When TiPd2 (I4/mmm) (-1% uniaxial strain along [001]) is calculated with r2SCAN, the mean ε_trans is 0.371 %.
We ran r2SCAN on In₂P₂S₂Te₅Se (P1, triclinic) (+1% uniaxial strain along [010]) and found that its mean ε_trans is -0.326 %.